Calculated properties

Task: estimate the r2SCAN meta-GGA result for SrCoNiGe2 (I-4m2).
Answer: ρλ along the worst axis 28.4 ×10⁻¹⁶ Ω m²

Q: What does r2SCAN meta-GGA give for Ca2PdAs (P21/m)?
A: The ρλ along the worst axis is 79.5 ×10⁻¹⁶ Ω m².

Task: estimate the r²SCAN+rVV10 result for Ca7Bi3N2 (Cmmm).
Answer: ρλ along the worst axis 112 ×10⁻¹⁶ Ω m²

Q: What does r2SCAN meta-GGA give for HfPdPtZn (I-4m2)?
A: The ρλ along the worst axis is 120 ×10⁻¹⁶ Ω m².

Task: estimate the r2SCAN meta-GGA result for Y2RhSnSi (C2/m).
Answer: ρλ along the worst axis 47.1 ×10⁻¹⁶ Ω m²

Task: estimate the r2SCAN meta-GGA result for Sc6RhAg5 (Cmmm).
Answer: ρλ along the worst axis 15.7 ×10⁻¹⁶ Ω m²

Q: What does r2SCAN meta-GGA give for La3YPd12 (P4/mmm)?
A: The ρλ along the worst axis is 22.0 ×10⁻¹⁶ Ω m².

Task: estimate the r2SCAN meta-GGA result for LaFe2In (Pmma).
Answer: ρλ along the worst axis 22.6 ×10⁻¹⁶ Ω m² and transport spin polarisation 53 %

Task: estimate the r2SCAN meta-GGA result for La2NiPt3Al4 (P-4m2).
Answer: ρλ along the worst axis 35.3 ×10⁻¹⁶ Ω m²

Q: What does r2SCAN meta-GGA give for Zr3Ni3Zn (Cmcm)?
A: The ρλ along the worst axis is 25.7 ×10⁻¹⁶ Ω m².

Task: estimate the r2SCAN meta-GGA result for Sc2CuAg (P4/mmm).
Answer: ρλ along the worst axis 10.9 ×10⁻¹⁶ Ω m²

Task: estimate the r2SCAN meta-GGA result for Zr3Ru2Au (P4/mmm).
Answer: ρλ along the worst axis 19.5 ×10⁻¹⁶ Ω m²